{"compound": "titanium orthosilicate (TiSiO4)", "space_group": "F-43m, no. 216", "method": "DFT-LDA", "calculated smallest valence-to-conduction band gap at the same k-point [eV]": 4.441}
{"compound": "BiMn(AsO4)2", "space_group": "I-4m2, no. 119", "method": "r2SCAN+U", "⟨V_Bader⟩(Bi) [Å³]": 14.2, "⟨V_Bader⟩(Mn) [Å³]": 9.5, "⟨V_Bader⟩(As) [Å³]": 7.9, "⟨V_Bader⟩(O) [Å³]": 14.1}
{"compound": "BiNiO3", "space_group": "R3", "method": "r2SCAN+U", "√⟨u²⟩ per Cartesian component for Bi at 0 K [Å]": 0.029, "√⟨u²⟩ per Cartesian component for Ni at 0 K [Å]": 0.039, "√⟨u²⟩ per Cartesian component for O at 0 K [Å]": 0.057}
{"compound": "titanite-type MnSi2O5", "method": "r2SCAN+U", "avg. Bader charge (Mn) [e]": 1.58, "avg. Bader charge (Si) [e]": 3.34, "avg. Bader charge (O) [e]": -1.65}
{"compound": "CdGeAsP", "space_group": "I2_12_12_1, no. 24", "method": "HSE06 with spin–orbit coupling", "undoped electrical conductivity over relaxation time along the a axis at 600 K [×10¹⁸ per Ω m s]": 7.2e-05, "undoped electrical conductivity over relaxation time along the a axis at 900 K [×10¹⁸ per Ω m s]": 0.0048, "intrinsic electrical conductivity in the b direction divided by the relaxation time at 600 K [×10¹⁸ per Ω m s]": 6.6e-05, "intrinsic electrical conductivity in the b direction divided by the relaxation time at 900 K [×10¹⁸ per Ω m s]": 0.0045, "intrinsic σ/τ along c at 600 K [×10¹⁸ per Ω m s]": 8e-05, "intrinsic σ/τ along c at 900 K [×10¹⁸ per Ω m s]": 0.0053}
{"compound": "MgPd4PtSb", "space_group": "P4/mmm, no. 123", "method": "r2SCAN meta-GGA", "density of states at the Fermi energy including spin-orbit interaction [per eV per atom]": 0.30}
{"compound": "beta-germanium nitride", "space_group": "P6_3/m, no. 176", "system": "Ge-site Ga (Ga_Ge)", "method": "r2SCAN with HSE06 band edges", "remark": "further charges may be stable", "acceptor ionization energy (0/-1) [eV]": 1.01, "(0/-1) acceptor level below the conduction band [eV]": 2.69}
{"compound": "Zn2Ga2O5", "space_group": "R3m, no. 160", "system": "electrons", "method": "HSE06 with spin–orbit coupling", "Seebeck coefficient at 900 K and a carrier concentration of 1e+18 cm⁻³ [μV K⁻¹]": -465, "Seebeck coefficient at 900 K and a carrier concentration of 1e+19 cm⁻³ [μV K⁻¹]": -270, "Seebeck coefficient at 900 K and a carrier concentration of 1e+20 cm⁻³ [μV K⁻¹]": -105}
{"compound": "BaZn2(PO4)2", "space_group": "P2_1/c, no. 14", "method": "r2SCAN meta-GGA", "VB1–VB2 splitting [eV]": 0.00}
{"compound": "Tl2InGaBr4", "space_group": "P2/m", "method": "r2SCAN+rVV10 shifted to the HSE06 gap", "calculated offset of the absorption onset above the band gap [eV]": 0.13, "lowest photon energy with direct absorption coefficient α_dir ≥ 10 μm⁻¹ [eV]": 3.12, "α at 589 nm (direct transitions only) [per μm]": 1.5, "photovoltaic efficiency limit of a 0.5 μm film from direct optical transitions [%]": 20.5}
{"compound": "Ti4InSbN2", "space_group": "P-6m2, no. 187", "method": "r2SCAN meta-GGA", "unscreened Drude ħω_p [eV]": 3.68, "smallest principal Drude plasma energy ħω_p [eV]": 2.28, "lowest volume plasmon energy E_p [eV]": 14.96, "plasmonic quality factor −ε_1/ε_2 at 633 nm": 0.07, "opaque-surface solar absorptance α_sol [%]": 42, "light transmittance τ_v of a 10 nm layer [%]": 23}
{"compound": "trigonal Hf2N2S(0001)/cubic BP(110) interface", "method": "r2SCAN+rVV10 with HSE06 band edges", "VBO (Hf2N2S relative to BP) [eV]": -1.10, "CBO (Hf2N2S relative to BP) [eV]": -1.30}
{"compound": "Sr2Sn", "space_group": "Pnma, no. 62", "method": "HSE06 hybrid DFT", "calculated E_gap [eV]": 0.59}
{"compound": "LaRhAs(101) slab", "space_group": "I4_1md, no. 109", "system": "La-terminated, with As beneath", "method": "r2SCAN meta-GGA", "electron work function [eV]": 2.74}
{"compound": "In3Ga", "space_group": "Cmcm, no. 63", "method": "r2SCAN meta-GGA", "width of the hyperbolic region [eV]": 0.00, "average imaginary part of the interband relative permittivity (800–2500 nm)": 85}
{"compound": "Al3PSb2", "space_group": "P3m1, no. 156", "system": "in the unit cell of Ga3PSb2", "method": "r2SCAN meta-GGA", "lowest optical phonon frequency at Γ (imaginary shown as negative) [cm^-1]": 49.67}
{"compound": "SrZnTeO5", "space_group": "C2/c, no. 15", "method": "r2SCAN meta-GGA", "electron Fröhlich coupling constant": 1.94, "conduction-band polaron binding energy [meV]": 105, "polaronic electron mass [m₀]": 0.53, "effective LO phonon energy ħω_LO [meV]": 53}
{"compound": "SnGe3B12", "space_group": "Ima2, no. 46", "method": "r2SCAN meta-GGA", "density [g/cm3]": 4.36, "energy above the convex hull of competing phases [meV atom⁻¹]": 41, "E_coh per atom [eV per atom]": 5.55}
{"compound": "NaGeO(AsO4)", "space_group": "C2/c", "system": "at 600 K", "method": "r2SCAN meta-GGA", "third- to second-order force ratio F_3/F_2 in percent at classical thermal displacements": 21, "percentage contribution of four-phonon processes to the scattering of heat-carrying phonons": 13, "percentage of lattice thermal conductivity from wave-like tunnelling": 23}
{"compound": "RuPtAl2", "space_group": "Pmmm, no. 47", "method": "r2SCAN meta-GGA", "density [g/cm3]": 10.62, "average nearest-neighbor distance [Å]": 2.585, "lattice parameter a [Å]": 3.037, "unit cell dimension b [Å]": 3.055, "lattice parameter c [Å]": 5.898, "mean bond length between the Ru site and its 12 nearest neighbours [Å]": 2.703}
{"compound": "CsCl-type thallium chloride", "measured": "shear modulus = 9.3 GPa, Young's modulus = 25 GPa, Poisson's ratio = 0.33 (CsCl type, 300 K, Hill average from single-crystal constants, ultrasonic pulse), C11 = 40.3 GPa (single crystal), C12 = 15.3 GPa (single crystal)", "method": "LAK", "orientation-averaged shear modulus G [GPa]": 10.2, "isotropic Young's modulus [GPa]": 27.4, "isotropic Poisson's ratio": 0.340, "C11 [GPa]": 47.5, "C12 [GPa]": 19.0, "C13 [GPa]": 19.0}
{"compound": "TiBe", "space_group": "Pm-3m", "system": "(211) surface", "method": "r2SCAN meta-GGA", "electron work function [eV]": 3.81}
{"compound": "Sc2Mg3Au2Zn", "space_group": "P-4m2", "method": "r2SCAN meta-GGA", "real part of the dielectric function at 633 nm": -3.7, "imaginary dielectric function ε_2(633 nm)": 11}
{"compound": "C11H16Cl3N3OV", "space_group": "P21", "method": "r2SCAN+rVV10", "E_above_hull [meV atom⁻¹]": 194, "E_coh per atom [eV per atom]": 4.59, "density [g/cm3]": 1.64}
{"compound": "BaLaAuTe2S", "space_group": "Cmcm, no. 63", "system": "holes", "method": "r2SCAN with spin–orbit coupling", "remark": "The undoped crystal's own electrons and holes change the coefficient by 10 μV/K or more up to 10¹⁸ per cm³ at 900 K, and the second set's often at heavier doping and lower temperature too. Those values hang on the gap, and on giving electrons and holes the same relaxation time. r2SCAN usually makes a gap too narrow", "peak τ-scaled power factor σS²/τ at 300 K [×10¹⁰ W/(m K² s)]": 6.5, "peak τ-scaled power factor σS²/τ at 600 K [×10¹⁰ W/(m K² s)]": 21, "peak τ-scaled power factor σS²/τ at 900 K [×10¹⁰ W/(m K² s)]": 34}
{"compound": "Rb2Au3Tl", "space_group": "Pmma", "method": "HSE06 with spin–orbit coupling", "undoped electrical conductivity over relaxation time along the a axis at 300 K [×10¹⁸ per Ω m s]": 66, "undoped electrical conductivity over relaxation time along the a axis at 600 K [×10¹⁸ per Ω m s]": 67, "undoped electrical conductivity over relaxation time along the a axis at 900 K [×10¹⁸ per Ω m s]": 70, "intrinsic electrical conductivity in the b direction divided by the relaxation time at 300 K [×10¹⁸ per Ω m s]": 52, "intrinsic electrical conductivity in the b direction divided by the relaxation time at 600 K [×10¹⁸ per Ω m s]": 54, "intrinsic electrical conductivity in the b direction divided by the relaxation time at 900 K [×10¹⁸ per Ω m s]": 57}
{"compound": "L12 Ti3Al", "space_group": "Pm-3m", "method": "MEAM (force field)", "relative energy vs. the P63/mmc polymorph [meV atom⁻¹]": 43.12}
{"compound": "fluorite-type PtSn2", "method": "PBEsol with spin–orbit coupling", "resistivity temperature coefficient α at 300 K [% per K]": 0.34, "77 K resistivity [μΩ·cm]": 3.0, "resistivity of a 8 nm nanowire along the most favorable of the three axes at 300 K [μΩ·cm]": 26, "current-weighted electron mean free path at 300 K [nm]": 11, "τ_Drude (300 K) [fs]": 12, "electronic thermal conductivity from the Wiedemann–Franz law at 300 K [W m⁻¹ K⁻¹]": 50}
{"compound": "orthorhombic MoO3(100)/trigonal CaZn2P2(10-11) interface", "method": "r2SCAN+rVV10 with HSE06 band edges", "VBO (MoO3 relative to CaZn2P2) [eV]": -3.05, "CBO (MoO3 relative to CaZn2P2) [eV]": -1.34}
{"compound": "TaNbO5", "space_group": "Cc", "system": "(20-1) surface, ending in half a plane of O over Nb and 2 O and, on the other side, ending in O over O, O, Ta, half a plane of O and Nb", "method": "r2SCAN meta-GGA", "surface energy averaged over both terminations [J/m²]": 1.03, "filled surface-state position with respect to the VB maximum [eV]": 1.06, "azimuthally averaged mean surface stress (tensile > 0) [N/m]": 0.2}
{"compound": "Ag8Ga6Sn", "space_group": "R-3, no. 148", "method": "r2SCAN meta-GGA", "enthalpy of formation [eV per atom]": 0.09}
{"compound": "Na3Co(NO2)6", "space_group": "R-3, no. 148", "method": "r2SCAN+U", "elastic constant C11 [GPa]": 53.1, "elastic constant C12 [GPa]": 24.2, "elastic constant C13 [GPa]": 22.3, "elastic constant C33 [GPa]": 63.2, "elastic constant C44 [GPa]": 20.9, "elastic constant C14 [GPa]": 6.8}